Simulation summary

formula; space group; case; method; remark; result
Ti3MoAl2; P-3m1; neutral Al vacancy, 54-atom cell, from the pure elements; PET-MAD-S 1.6 (machine-learned potential); -; formation enthalpy 2.34 eV
ScInTe2; R-3m; -; BEEF-vdW; -; "average DOS within approximately ±0.2 eV of the Fermi level 0.219 states/eV per atom; mean Fermi velocity ⟨vF⟩ 2.032 10⁵ m/s"
Ir₂Si/Si(001) contact, with segregated Te; -; -; r2SCAN with HSE06 band edges; this method failed its lab check; "electron Schottky barrier 0.36 eV; hole Schottky barrier 0.76 eV"
MgV₃O₈; C2/c; -; r2SCAN+U; -; net spin moment 0.00 μB per atom
InGa4Sb5; R3m; -; r2SCAN+rVV10; -; "bulk/shear modulus ratio 1.69; vl 4.11 km/s; sound velocity vT (shear mode) 2.36 km/s; average speed of sound 2.62 km/s; Debye characteristic temperature 252 K; κL,min 0.51 W/m·K"
Ta₃V₂B₆; Cmmm; -; r2SCAN meta-GGA; -; optical dielectric constant (imaginary part, 633 nm) 21
BiMnO4; I41/amd; -; r2SCAN+U; -; magnetization 0.28 T
Sr₂Ir(OH)₈; P2₁/c; -; r2SCAN meta-GGA; -; "rms vibrational amplitude of Sr in the a direction at 298 K 0.093 Å; b-axis RMS displacement of Sr at 298 K 0.096 Å; rms thermal displacement of Sr atoms parallel to c at 298 K 0.089 Å; rms vibrational amplitude of Ir in the a direction at 298 K 0.075 Å; b-axis RMS displacement of Ir at 298 K 0.075 Å; rms thermal displacement of Ir atoms parallel to c at 298 K 0.075 Å"
ordered HfSi₀.₇₅Ge₀.₂₅; Pm; -; GGA-PBEsol; -; "average DOS within approximately ±0.4 eV of the Fermi level 0.269 states/eV per atom; GH 95.07 GPa; E_VRH 236.8 GPa; highest Γ-point phonon frequency of the simulation cell 408.5 cm⁻¹; excess enthalpy over a mechanical mixture of Pnma HfGe and Pnma HfSi 4.632 meV atom⁻¹; polycrystalline Poisson's ratio ν (Hill average) 0.245"
MnFe3; Pmma; -; MACE-MPA-0 (machine-learned potential); -; enthalpy of formation 0.05 eV/atom
Fm-3m Au(111) on Pnma SrCaSn(001); -; -; r2SCAN+rVV10; this method failed a lab check: work of separation; ideal work of separation 1.82 J m⁻²
Co₂HfSi₂; Fmmm; -; HSE06 hybrid DFT; -; average DOS within approximately ±0.4 eV of the Fermi level 0.288 states/eV per atom
ScRu2Ga; Fm-3m; 99Ru Mössbauer spectrum; r2SCAN meta-GGA; -; "ruthenium isomer shift referenced to metallic ruthenium -0.45 mm/s; Ru quadrupole coupling constant 0.00 mm/s"
Rh2PtCoAl4; R-3m; -; HSE06 hybrid DFT; -; incompressibility 192 GPa
BaNiAs; P6₃/mmc; -; r2SCAN + spin-orbit coupling; -; "μ_orb of Ni (spins ∥ c) 0.035 μ_B; Ni orbital moment for magnetization along the a axis 0.027 μ_B"
Cu₁₃Ge₃MoS₁₆; P4̄3n; -; r2SCAN meta-GGA; -; "ε2^inter(0.5 eV) 2.7; ε2^inter(0.75 eV) 0.81; ε2^inter(1 eV) 3.2; ε2^inter(1.25 eV) 3.6; ε2^inter(1.5 eV) 8.8; ε2^inter(2 eV) 8.2"